Computed values

[DFT-r2SCAN] cubic RhCoFe2 (Fm-3m): unit cell volume = 200.5 Å³, number of atoms in the cell = 16
[MACE-MPA-0 (machine-learned potential)] Ca6HfO8 (Fm-3m): unit cell volume = 886.9 Å³, number of atoms in the cell = 60
[DFT-r2SCAN] Ti2HgCBi2 (P63/mmc): unit cell volume (Z = 2) = 257.8 Å³
[DFT-r2SCAN] rock-salt LaS (Fm-3m): unit cell volume (8 atoms) = 204.2 Å³, volume per atom = 25.52 Å³
[PBE+rVV10L] LiLu4AlS8 (F-43m): unit cell volume = 1258 Å³, number of formula units Z = 4
[DFT-r2SCAN] hexagonal GaTi3C2 (P6_3/mmc): unit cell volume (Z = 2) = 150.2 Å³
[WC] rock-salt PbSe (Fm-3m): unit cell volume (Z = 4) = 226.7 Å³
[DFT-r2SCAN] trigonal V4Ta3C5As3 (P3m1): unit cell volume = 193.0 Å³, number of formula units Z = 1, volume per atom = 12.87 Å³
[DFT-r2SCAN] tetragonal Cr3GaS6 (I4_1/amd): unit cell volume = 1479 Å³, number of atoms in the cell = 80
[DFT (LDA)] tetragonal AlGaBeSe4 (I-4): unit cell volume (14 atoms) = 299.5 Å³
[vdW-DF3-opt1] trigonal Nb4Ta2C3 (P-3m1): unit cell volume = 124.6 Å³, number of atoms in the cell = 9, volume per atom = 13.84 Å³
[DFT-r2SCAN] orthorhombic Au3Pt2La3 (Cmcm): unit cell volume (32 atoms) = 773.8 Å³
[DFT-r2SCAN] rhombohedral BaSnB2O6 (R-3c): unit cell volume (hexagonal axes, 60 atoms) = 773.4 Å³, volume per atom = 12.89 Å³
[PET-OMat-S (machine-learned potential)] epsilon-Mn4N: unit cell volume = 52.60 Å³, number of atoms in the cell = 5, volume per atom = 10.52 Å³
[DFT-PBE] hexagonal PdPtSi (P-62m): unit cell volume = 132.4 Å³, number of atoms in the cell = 9, volume per atom = 14.71 Å³
[r2SCAN+SOC] NiAs-type NbS: unit cell volume (4 atoms) = 63.26 Å³
[DFT-r2SCAN] trigonal PdCs2C2 (P-3m1): unit cell volume = 147.3 Å³, number of atoms in the cell = 5
[GFN1-xTB (tight binding)] rhombohedral ZrSi2N4 (R3m) (remark: doubtful: it relaxed to a cell whose proportions differ from the given one's by over 8%): unit cell volume (hexagonal axes) = 428.8 Å³, number of atoms in the cell = 42, volume per atom = 10.21 Å³
[r2SCAN+U] triclinic CoNiLi3O5 (P-1): unit cell volume = 158.2 Å³, number of formula units Z = 2
[DFT-r2SCAN] tetragonal Ru5Hf3B2 (P4/mbm): unit cell volume = 277.8 Å³, number of atoms in the cell = 20
[DFT-PBE] trigonal SiC (P3m1): unit cell volume (Z = 4) = 88.94 Å³
[DFT-PBE] orthorhombic Sn4SrNa2 (Cmcm): unit cell volume (Z = 4) = 945.0 Å³, volume per atom = 33.75 Å³
[DFT-HSE06] Hf2WN3 (I4/mmm): unit cell volume (Z = 2) = 133.2 Å³
[SevenNet-0 (machine-learned potential)] trigonal UNa2F6 (P321): unit cell volume = 119.5 Å³, number of atoms in the cell = 9